Simulation summary

[r²SCAN] orthorhombic La3Rh2Pt (space group #63): energy of formation = -0.95 eV per atom